titanium nitride fluoride (TiNF) in F-43m by DFT-PBEsol -> volume of the unit cell 115.6 Å³, number of atoms in the cell 12
Ba2PbF6 in Immm by r2SCAN+rVV10 -> volume of the unit cell (Z = 2) 335.6 Å³, volume per atom 18.64 Å³